BNi$_{2}$O$_{4}$ (No. 62); r2SCAN+U shifted to the HSE06 gap; calculated E$_{onset}$ − E$_{g}$: 0.01 eV; energy at which direct absorption first reaches 10 per micrometre: 1.45 eV; direct-transition absorption coefficient α(589 nm): 34 per μm; ideal solar cell efficiency for a 0.5 μm thick absorber with direct absorption only: 32.5 %
Ca$_{2}$NiO$_{6}$Sb (No. 2); r2SCAN+U shifted to the HSE06 gap; calculated E$_{onset}$ − E$_{g}$: 0.27 eV; energy at which direct absorption first reaches 10 per micrometre: 2.31 eV; direct-transition absorption coefficient α(589 nm): 8.4 per μm; ideal solar cell efficiency for a 0.5 μm thick absorber with direct absorption only: 20.0 %